DFT results

formula; space group; theory; unit-cell volume (20 atoms) [Å³]
ZrGeTe3; Pnma, No. 62; r2SCAN+rVV10; 635.8